First-principles data

HSE06 predicts that Heusler MnCo2Sb (Fm-3m) has a unit-cell volume (16 atoms) of 214.5 Å³.
MS2 gives zincblende SiGe (F-43m) a conventional cell volume of 171.4 Å³ and a number of formula units Z of 4.
PBE gives FeNiSe2 (iron nickel selenide) (P-3m1) a unit-cell volume (4 atoms) of 60.73 Å³.
r2SCAN gives CuAu-I ordered InGaAs2 (P-4m2) a unit cell volume of 102.2 Å³ and a number of atoms in the cell of 4.
r2SCAN predicts that BaCm2O4 (Pnma) has a unit-cell volume of 470.7 Å³ and a number of atoms in the cell of 28.
r²SCAN+rVV10 predicts that monoclinic Nb6C5 (C2/m) has a unit cell volume of 267.3 Å³ and a number of formula units Z of 2.
PBE predicts that Y2CoMnO6 (P-6m2) has a cell volume V (10 atoms) of 124.7 Å³.
r2SCAN gives Ca2SrSbI3 (P4/mmm) a unit cell volume (7 atoms) of 272.8 Å³.
PBEsol gives Al6Si5 (aluminum silicide) (R-3c) a volume of the unit cell (hexagonal axes) of 1258 Å³ and a number of atoms in the cell of 66.
r2SCAN gives dirubidium tungstate (Cmcm) a cell volume V (28 atoms) of 612.6 Å³.
SevenNet-l3i5 (machine-learned potential) predicts that half-Heusler PtTiGe (F-43m) has a volume of the conventional unit cell of 214.8 Å³ and a number of formula units Z of 4.
HSE06 gives In6P4SbAs (Cm) a unit cell volume of 662.0 Å³, a number of formula units Z of 2 and a volume per atom of 27.58 Å³.
r2SCAN gives intermetallic WNi2 (Immm) a volume of the unit cell (6 atoms) of 72.65 Å³.
r2SCAN gives CaPdGa (Pnma) a volume of the conventional unit cell of 241.6 Å³ and a number of formula units Z of 4.
HSE06 gives spinel cadmium indium oxide a cell volume V of 776.1 Å³, a number of formula units Z of 8 and a volume per atom of 13.86 Å³.
r2SCAN gives KIr2As2 (potassium iridium arsenide) (I4/mmm) a cell volume V (10 atoms) of 216.7 Å³ and a volume per atom of 21.67 Å³.